DFT results

We ran r2SCANh on Zn$_2$P$_2$Se$_6$ (R$\bar{3}$, rhombohedral) and found that its cell volume (hexagonal axes, Z = 3) is 719.1 Å³.